First-principles data

[r²SCAN] LaMgN₃Ti [No. 33]: cell volume (Z = 4) = 358.8 Å³
[PET-OMat-S (machine-learned potential)] Co₃V [No. 139]: cell volume = 88.62 Å³, number of formula units Z = 2
[HSE] AuGaHg₂Te₄ [No. 121]: cell volume (Z = 2) = 520.7 Å³, volume per atom = 32.54 Å³
[r²SCAN] Ag₂CaGeSi [No. 107]: cell volume (10 atoms) = 196.9 Å³
[r²SCAN+rVV10] ZrSeS2 [P21/m]: cell volume = 178.2 Å³, number of formula units Z = 2
[MACE-MPA-0 (a learned potential that was trained on PBE), at its own relaxed structure and not DFT's] C14 Mn₂Sc [No. 194]: cell volume (12 atoms) = 169.6 Å³
[r²SCAN] LiInGe [P63mc]: cell volume (Z = 2) = 125.5 Å³
[vdW-DF-cx] orthorhombic NaClO4 [Cmcm]: cell volume (Z = 4) = 334.3 Å³
[GGA-PBEsol] CuFRaTe [No. 129]: cell volume = 187.0 Å³, number of formula units Z = 2, volume per atom = 23.38 Å³
[r²SCAN] Fe₂Ge₂Y [No. 139]: cell volume (Z = 2) = 166.7 Å³, volume per atom = 16.67 Å³
[GGA-PBE] HoNiPb [Pnma]: cell volume = 253.6 Å³, number of atoms in the cell = 12, volume per atom = 21.13 Å³
[r²SCAN] cubic sodium tetraselenophosphate [No. 217]: cell volume = 388.6 Å³, number of atoms in the cell = 16, volume per atom = 24.29 Å³
[r²SCAN+rVV10] LuNaO₂ [No. 194]: cell volume (8 atoms) = 104.5 Å³
[r²SCAN] Mo₅Nb₃ [No. 229]: cell volume = 262.2 Å³, number of formula units Z = 2
[r²SCAN] tetragonal CoFe: cell volume = 22.85 Å³, number of formula units Z = 1, volume per atom = 11.42 Å³
[SevenNet-0 (machine-learned potential)] B1 titanium monocarbide: cell volume (Z = 4) = 81.48 Å³
[r²SCAN+rVV10] Ce₃K₂S₆ [No. 12]: cell volume = 655.2 Å³, number of formula units Z = 2
[GGA-PBEsol] Pb3GeSe4 [R-3m]: cell volume (hexagonal axes) = 637.6 Å³, number of formula units Z = 3
[r²SCAN] CoGaNb [No. 160]: cell volume (hexagonal axes, 18 atoms) = 264.2 Å³
[GGA-PBEsol] CeIn₃Sc₂ [No. 123]: cell volume (Z = 1) = 136.4 Å³
[r²SCAN] OsRe [No. 51]: cell volume = 57.36 Å³, number of formula units Z = 2
[TM] GaLu₃O [No. 221]: cell volume (Z = 1) = 93.05 Å³
[r²SCAN] B₆CoWZr [No. 51]: cell volume = 157.0 Å³, number of atoms in the cell = 18
[r²SCAN] B₄Bi₂Sc₂Zr [No. 164]: cell volume = 146.8 Å³, number of formula units Z = 1, volume per atom = 16.31 Å³
[rev-vdW-DF2] Ag₃Ba₄Ge₂₀ [No. 223]: cell volume = 1299 Å³, number of formula units Z = 2
[r²SCAN] Au₅Cu₈Pd [No. 65]: cell volume (28 atoms) = 390.2 Å³
[OFR2] ordered Mg₀.₂₅Cd₀.₅Hg₀.₂₅S [No. 6]: cell volume = 195.5 Å³, number of atoms in the cell = 8
[GGA-PBEsol] Nb12Ga6BC5 [P-31m]: cell volume (24 atoms) = 341.8 Å³
[GGA-PBEsol] Ta3GaN [Cmcm]: cell volume (Z = 4) = 281.6 Å³, volume per atom = 14.08 Å³
[HSEsol] Ca7Ag16PdTe16 [C2/m]: cell volume = 2093 Å³, number of formula units Z = 2, volume per atom = 26.16 Å³
[rev-vdW-DF2] alpha-tin: cell volume (8 atoms) = 288.2 Å³
[r²SCAN] AlTi₂W [No. 225]: cell volume (16 atoms) = 254.5 Å³, volume per atom = 15.91 Å³